Q: What does r2SCAN+rVV10 give for BaAg3Sb2 (space group C2/m)?
A: The interband imaginary permittivity ε″ at 3 eV is 14 and the interband imaginary permittivity ε″ at 5 eV is 6.4.

Task: estimate the r2SCAN meta-GGA result for Sc3MgFe8 (space group R3m).
Answer: Fermi-level DOS projected onto Sc 3d orbitals (per eV per Sc atom) 0.41 and Fermi-level DOS projected onto Fe 3d orbitals (per eV per Fe atom) 0.46

Q: What does HISS+SOC give for the (11-20) surface of InAsF6 (space group R-3) (15.2 Å film)?
A: The calculated smallest valence-to-conduction band gap at the same k-point is 5.277 eV.

Task: estimate the r2SCAN + spin-orbit coupling result for T1-phase sodium metaniobate (space group Cmcm).
Answer: r2SCAN gap with SOC 2.22 eV
In the lab, NaNbO3 (Pbcm) shows a band gap of 3.4 eV (approximate typical value).

Q: What does r2SCAN+rVV10 give for amorphous Ti0.13Te0.87O2 (remark: a learned potential made the glass)?
A: The harmonic specific heat at 500 K is 0.452 kJ/(kg K) and the harmonic specific heat at 600 K is 0.466 kJ/(kg K).

Task: estimate the r2SCAN meta-GGA result for Ag2MgSiS4 (space group I-42m) (at 300 K).
Answer: cubic anharmonicity of the forces at classical thermal amplitudes as a percentage of the harmonic term 21, 4ph percentage of the scattering rate of heat-carrying modes 26 and 100 × κ_C/(κ_P + κ_C) 18

Q: What does r2SCAN meta-GGA give for Ca3CrN4 (space group Pnma)?
A: The distance between the nearest chromium and nitrogen atoms is 1.72 Å and the distance between the nearest calcium and nitrogen atoms is 2.32 Å.

Q: What does r2SCAN meta-GGA give for NbMo4Cr (space group P4/mmm)?
A: The abs. cross section per particle volume (small sphere in water, 400–700 nm) is 9.5 μm²/μm³ and the abs. cross section per particle volume (small sphere in water, 700–1350 nm) is 3.0 μm²/μm³.

Q: What does r2SCAN meta-GGA give for BaRh3Si2 (space group Imma) (remark: metallic, and in good metals electrons carry most of the heat)?
A: The bulk-to-shear modulus ratio is 1.92, the longitudinal sound velocity is 5.53 km s⁻¹, the transverse speed of sound is 3.07 km s⁻¹, the mean sound velocity v_m is 3.42 km s⁻¹, the Debye temperature is 394 K and the minimum lattice thermal conductivity κ_min is 0.98 W m-1 K-1.

Task: estimate the DFT (PBEsol) result for Zr4IrGa (space group I422).
Answer: lowest zone-centre optic mode frequency (negative when imaginary) 68.62 cm⁻¹, ab-plane electron-phonon resistivity at 300 K 202.4 micro-ohm cm, phonon-limited resistivity along the c axis at 300 K 49.07 micro-ohm cm, electron-phonon interaction constant lambda 0.660 and mean free path l_e of conduction electrons at 300 K 1.878 nm

Q: What does r2SCAN meta-GGA give for La4Pd3Ag (space group Pmm2)?
A: The elastic shear modulus is 15.0 GPa, the Young's modulus is 41.8 GPa, the lateral contraction ratio ν is 0.39, the ρ_calc is 7.72 g/cm^3, the B is 64.5 GPa and the universal anisotropy index (5G_V/G_R + K_V/K_R − 6) is 0.58.

Task: estimate the SevenNet-l3i5 (machine-learned potential) result for MgCaZn3O5 (space group Imm2).
Answer: cell volume per atom 13 Å³ per atom

Q: What does r2SCAN+rVV10 give for Hg2SeIBr (space group C2/m)?
A: The zz component of the Br electric-field-gradient tensor in its principal axis system is 39.6 ×10²¹ V/m², the bromine electric field gradient (EFG) asymmetry parameter is 0.09, the magnitude of the Br quadrupole coupling constant is 296 MHz and the highest Br NQR frequency is 148 MHz.

Q: What does r2SCANh give for Ba2Ta2O7 (space group Cmcm)?
A: The calculated lowest direct bandgap is 4.30 eV, the calculated fundamental gap including spin–orbit effects is 4.23 eV, the ρ_calc is 7.68 g/cm^3 and the energy above the convex hull of competing phases is 14 meV atom⁻¹.

Q: What does r2SCAN meta-GGA give for Cu3Ni3Se8 (space group R-3m)?
A: The mean atomic spin moment of nickel including its induced spin density is 0.56 μB.

Q: What does r2SCAN meta-GGA give for Hg3ZnSeTe3 (space group Cm)?
A: The lowest zone-centre optic mode frequency (negative when imaginary) is 15.58 cm⁻¹.

Q: What does DFT-LDA give for Ag3Cu (space group Pmm2)?
A: The mean density of states in a window of roughly ±0.2 eV centred on E_F is 0.296 states/eV per atom, the mean carrier speed at the Fermi energy is 11.39 10⁵ m/s, the direction-averaged Drude plasma frequency is 8.806 eV and the product of resistivity and electron mean free path, averaged over directions is 8.167 10⁻¹⁶ Ω m².

Q: What does r2SCAN+rVV10 give for NaZr2AsTe2 (space group R-3m)?
A: The K_0 is 60 GPa.

Q: What does r2SCAN+rVV10 give for TiO2(101) (anatase type) covered by Sb(0001)?
A: The interface distance d_int is 2.55 Å.

Q: What does DFT (PBEsol) give for TiIrPtNi (space group Pmmm)?
A: The shear sound speed (polycrystalline) is 3.014 km s⁻¹ and the elastic Debye temperature θ_D is 420.5 K.

Task: estimate the r2SCAN meta-GGA result for Sc8P4Se3 (space group C2/m).
Answer: abs. cross section per particle volume (small sphere in water, 400–700 nm) 15 μm²/μm³ and abs. cross section per particle volume (small sphere in water, 700–1350 nm) 13 μm²/μm³

Task: estimate the r2SCAN with HSE06 band edges result for N on Sb's site in orthorhombic ZnSb (space group Pbca) (in the growth that favours it most).
Answer: defect formation energy at the valence band maximum (q = 0) 2.83 eV, defect formation energy at the valence band maximum (q = -1) 3.19 eV, defect formation energy at the valence band maximum (q = -2) 3.23 eV, defect formation energy at the valence band maximum (q = -3) 3.95 eV and defect formation energy at the valence band maximum (q = -4) 4.93 eV

Q: What does r2SCAN+U give for CaLa2VO6 (space group P21/c)?
A: The N_V (300 K) is 2.6e+20 per cm³, the energy separation to the next valence band of the same spin is 0.00 eV and the absolute energy difference between the majority- and minority-spin VBMs is 1.54 eV.

Q: What does r2SCAN meta-GGA give for LaRh2In4 (space group Pnma)?
A: The ρλ along the worst axis is 32.9 ×10⁻¹⁶ Ω m².